Simulation summary

| crystal | symmetry | functional | remark | result |
|---|---|---|---|---|
| CdHgC4N4Se4 | I-4, No. 82 | GGA-PBEsol | - | unit cell volume (28 atoms) 652.3 Å³ |
| Ti2NbPt3 | Amm2 | GGA-PBEsol | - | unit cell volume (Z = 2) 187.1 Å³ |
| MnPd2Al4 | C2/m, No. 12 | PET-OMat-S (machine-learned potential) | - | conventional cell volume (Z = 2) 213.1 Å³; volume per atom 15.22 Å³ |
| Na2TiCrS4 | P2/m, No. 10 | GGA-PBEsol | doubtful | unit cell volume 138.8 Å³; number of formula units Z 1; volume per atom 17.35 Å³ |
| ScGaAlN3 | Imm2 | MACE-MPA-0 (machine-learned potential) | - | cell volume V 119.8 Å³; number of formula units Z 2 |
| Ru2CoAl4 | P4/mmm, No. 123 | r2SCAN-L | - | unit cell volume 98.88 Å³; number of formula units Z 1; volume per atom 14.13 Å³ |
| Al2CTe | I-42d, No. 122 | WC | - | cell volume (Z = 4) 296.6 Å³; volume per atom 18.54 Å³ |
| Mn2Cu3 | C2/m, No. 12 | GGA-PBEsol | - | conventional cell volume (10 atoms) 119.3 Å³ |
| Y3Co7Zn2 | R-3m, No. 166 | r²SCAN | - | volume of the unit cell (hexagonal axes, Z = 3) 545.8 Å³ |
| YSc2Pd3 | P4/mmm, No. 123 | r²SCAN | - | volume of the conventional unit cell (Z = 1) 114.3 Å³ |
| Pd3Cd4Ga | I4/mcm | r²SCAN | - | conventional cell volume (32 atoms) 570.9 Å³; volume per atom 17.84 Å³ |
| Na2Sr4Be5Si5 | R3m, No. 160 | r2SCAN+rVV10 | - | cell volume (hexagonal axes) 1009 Å³; number of atoms in the cell 48 |
| L12 Pt3Fe | - | CHGNet 0.3.0 (machine-learned potential) | - | cell volume (4 atoms) 58.98 Å³ |
| C14 ScOs2 | - | r²SCAN | - | unit cell volume (12 atoms) 198.6 Å³ |
| SrAl2Te4 | P4/nbm, No. 125 | r²SCAN | - | unit cell volume (14 atoms) 473.8 Å³ |
| SnP3O9 | P-6c2 | r²SCAN | - | unit cell volume (Z = 2) 404.3 Å³ |